First-principles data

r²SCAN run on RbFe2S3 (Cmcm) finished: ΔE to next VB (same spin) = 0.00 eV
r²SCAN+U run on In2UMoO8 (Cmmm) finished: ΔE to next VB (same spin) = 0.69 eV